Al2O3 [C2/c]; MACE-MPA-0 (machine-learned potential); volume of the conventional unit cell: 240.2 Å³; number of formula units Z: 4; volume per atom: 12.01 Å³
KIBr2 [R-3m]; DFT (r2SCAN); unit cell volume (hexagonal axes): 584.2 Å³; number of formula units Z: 3
NaGaIn2F6 [R-3m]; PET-MAD-S 1.6 (machine-learned potential); unit cell volume (hexagonal axes, Z = 3): 446.1 Å³
YCo3Si [Imma]; DFT (r2SCAN); cell volume V (Z = 4): 306.8 Å³